| Formula | Space group | Functional | Bulk modulus [GPa] |
|---|---|---|---|
| tetragonal VNb2 | I4/mmm, No. 139 | BEEF-vdW | 171 |
| rhombohedral InSbS2 | R-3m, No. 166 | r²SCAN+rVV10 | 67 |
| Ir2Cu3Al5 | C2/m | MACE-MPA-0 (machine-learned potential) | 122 |
| cubic Na6VH8 | Fm-3m, No. 225 | DFT-r2SCAN | 27 |
| hexagonal K3HoSi2O7 | P6_3/mcm, No. 193 | DFT-r2SCAN | 98 |
| orthorhombic Ba2ZnSi3 | Fmmm, No. 69 | DFT-r2SCAN | 57 |
| SmIr4B4 | P42/n | DFT-r2SCAN | 249 |
| cubic ZrOSe | P2_13, No. 198 | DFT-r2SCAN | 133 |
| trigonal CrTiWN3 | P3m1, No. 156 | DFT-HSE06 | 353 |
| Sc5PbB8Bi | P3m1 | r²SCAN+rVV10 | 104 |
| monoclinic ordered TaSi0.5Ge1.5 | C2, No. 5 | PET-OMAD-S (machine-learned potential) | 165 |
| tetragonal Zr5AuIn2 | P4/mmm, No. 123 | DFT-PBEsol | 113 |